LiHfAu4 (C2/m), (10-1) surface / r2SCAN meta-GGA / electron work function 4.1 eV
niobium triselenide(001) slab (P2$_1$/m), Se-terminated, with Se and Se beneath / r2SCAN+rVV10 / electron work function 5.3 eV
Pd13Al2 (P-1), (-211) surface / r2SCAN meta-GGA / electron work function 5.1 eV
YNiGa2 (Cmcm), (010) surface, ending in Y over 2 Ga / r2SCAN meta-GGA / electron work function 2.8 eV
PrPaC$_2$(10$\bar{1}$4) slab (R$\bar{3}$m) / r2SCAN meta-GGA / electron work function 2.8 eV
La$_2$Ni$_2$In(100) slab (Pbam), NSP calculation / r2SCAN meta-GGA / electron work function 2.8 eV
CuIn$_2$AsS$_2$(101) slab (I$\bar{4}$m2), In-terminated, with As beneath / r2SCAN meta-GGA / electron work function 3.5 eV
CsCl-type LuCd(110) slab, 7.7 Å thick layer / r2SCAN meta-GGA / electron work function 4.0 eV